According to r2SCAN+rVV10, Fe2Nb2O7 [C2/m] has a cell volume of 290.5 Å³ and a number of formula units Z of 2.

At the DFT (r2SCAN) level, AgNiO2 [C2/m] shows a conventional cell volume of 85.43 Å³, a number of formula units Z of 2 and a volume per atom of 10.68 Å³.